1. fluorite-type H2La (space group Fm-3m): r2SCAN number of 5d electrons per lanthanum atom in filled states 2.0, occupied La 5d band center relative to the Fermi level -2.73 eV, number of 4f electrons per lanthanum atom in filled states 0.1, occupied La 4f band center relative to the Fermi level -2.86 eV, number of 1s electrons per hydrogen atom in filled states 1.1, occupied H 1s band center relative to the Fermi level -4.22 eV
2. rhombohedral intermetallic PdPt2Ag (space group R-3m): r2SCAN number of 4d electrons per palladium atom in filled states 9.2, occupied Pd 4d band center relative to the Fermi level -2.53 eV, number of 5d electrons per platinum atom in filled states 9.0, occupied Pt 5d band center relative to the Fermi level -2.97 eV, number of 4d electrons per silver atom in filled states 9.8, occupied Ag 4d band center relative to the Fermi level -4.44 eV
3. triclinic C9H12N4O4S (space group P-1): r²SCAN+rVV10 number of 2p electrons per carbon atom in filled states 2.5, barycentre of the filled part of the C 2p band referenced to the valence band edge E_v -5.67 eV, number of 1s electrons per hydrogen atom in filled states 0.6, barycentre of the filled part of the H 1s band referenced to the valence band edge E_v -6.13 eV, number of 2p electrons per oxygen atom in filled states 4.4, barycentre of the filled part of the O 2p band referenced to the valence band edge E_v -4.49 eV
4. tetragonal As4F13Tl (space group I-4): r2SCAN number of 4p electrons per arsenic atom in filled states 1.3, barycentre of the filled part of the As 4p band referenced to the valence band edge E_v -3.71 eV, number of 2p electrons per fluorine atom in filled states 5.5, barycentre of the filled part of the F 2p band referenced to the valence band edge E_v -3.20 eV